DFT results

Calculations on monoclinic Sc<sub>2</sub>Hf<sub>3</sub>NbN<sub>6</sub> (C2/m) with r2SCAN yield an absorption cross section per unit volume of a small sphere in water from 400 to 700 nm of 53 μm²/μm³ and an absorption cross section per unit volume of a small sphere in water from 700 to 1350 nm of 2.2 μm²/μm³.
Calculations on Sc2ZnAl3 (Pmm2) with r2SCAN yield an absorption cross section per unit volume of a small sphere in water from 400 to 700 nm of 15 μm²/μm³ and an absorption cross section per unit volume of a small sphere in water from 700 to 1350 nm of 5.1 μm²/μm³.
With r2SCAN, we obtain for tetragonal La<sub>3</sub>TaPd<sub>12</sub> (P4/mmm) an absorption cross section per unit volume of a small sphere in water from 400 to 700 nm of 9.1 μm²/μm³ and an absorption cross section per unit volume of a small sphere in water from 700 to 1350 nm of 3.1 μm²/μm³.
Calculations on orthorhombic Ni<sub>3</sub>InAs (Pbcm) with r2SCAN yield an absorption cross section per unit volume of a small sphere in water from 400 to 700 nm of 19 μm²/μm³ and an absorption cross section per unit volume of a small sphere in water from 700 to 1350 nm of 5.4 μm²/μm³.
Calculations on orthorhombic zirconium monoboride (Pnma) with r2SCAN yield an absorption cross section per unit volume of a small sphere in water from 400 to 700 nm of 13 μm²/μm³ and an absorption cross section per unit volume of a small sphere in water from 700 to 1350 nm of 7.4 μm²/μm³.
With r2SCAN, we obtain for L21 Ni<sub>2</sub>TiGa an absorption cross section per unit volume of a small sphere in water from 400 to 700 nm of 9.7 μm²/μm³ and an absorption cross section per unit volume of a small sphere in water from 700 to 1350 nm of 7.0 μm²/μm³.
With r2SCAN, we obtain for orthorhombic SrIr<sub>2</sub>Ga<sub>3</sub> (Cmcm) an absorption cross section per unit volume of a small sphere in water from 400 to 700 nm of 25 μm²/μm³ and an absorption cross section per unit volume of a small sphere in water from 700 to 1350 nm of 6.1 μm²/μm³.
Calculations on rhombohedral SrMgAg<sub>4</sub>Zn<sub>2</sub> (R-3m) with r2SCAN yield an absorption cross section per unit volume of a small sphere in water from 400 to 700 nm of 27 μm²/μm³ and an absorption cross section per unit volume of a small sphere in water from 700 to 1350 nm of 2.0 μm²/μm³.
Calculations on orthorhombic Mg<sub>6</sub>Ga<sub>5</sub>Ge (Cmmm) with r2SCAN yield an absorption cross section per unit volume of a small sphere in water from 400 to 700 nm of 10 μm²/μm³ and an absorption cross section per unit volume of a small sphere in water from 700 to 1350 nm of 1.5 μm²/μm³.
Calculations on hexagonal Ca<sub>2</sub>AuZn<sub>2</sub>P<sub>3</sub> (P6<sub>3</sub>/mmc) with r2SCAN yield an absorption cross section per unit volume of a small sphere in water from 400 to 700 nm of 5.1 μm²/μm³ and an absorption cross section per unit volume of a small sphere in water from 700 to 1350 nm of 1.3 μm²/μm³.
With r2SCAN, we obtain for HfZrPd2 (Amm2) an absorption cross section per unit volume of a small sphere in water from 400 to 700 nm of 18 μm²/μm³ and an absorption cross section per unit volume of a small sphere in water from 700 to 1350 nm of 4.9 μm²/μm³.
Calculations on cubic MgCoIrGa (F-43m) with r2SCAN yield an absorption cross section per unit volume of a small sphere in water from 400 to 700 nm of 20 μm²/μm³ and an absorption cross section per unit volume of a small sphere in water from 700 to 1350 nm of 4.2 μm²/μm³.
With r2SCAN, we obtain for tetragonal Sc<sub>2</sub>Rh (I4/mcm) an absorption cross section per unit volume of a small sphere in water from 400 to 700 nm of 17 μm²/μm³ and an absorption cross section per unit volume of a small sphere in water from 700 to 1350 nm of 6.7 μm²/μm³.
Calculations on trigonal Au<sub>7</sub>In<sub>3</sub> (P-3c1) with r2SCAN yield an absorption cross section per unit volume of a small sphere in water from 400 to 700 nm of 14 μm²/μm³ and an absorption cross section per unit volume of a small sphere in water from 700 to 1350 nm of 3.2 μm²/μm³.
Calculations on tetragonal Ni<sub>5</sub>Ga<sub>2</sub>Si (I4/mmm) with r2SCAN yield an absorption cross section per unit volume of a small sphere in water from 400 to 700 nm of 21 μm²/μm³ and an absorption cross section per unit volume of a small sphere in water from 700 to 1350 nm of 4.1 μm²/μm³.
Calculations on monoclinic La<sub>4</sub>Rh<sub>2</sub>Pd<sub>5</sub> (P2/m) with r2SCAN yield an absorption cross section per unit volume of a small sphere in water from 400 to 700 nm of 13 μm²/μm³ and an absorption cross section per unit volume of a small sphere in water from 700 to 1350 nm of 5.5 μm²/μm³.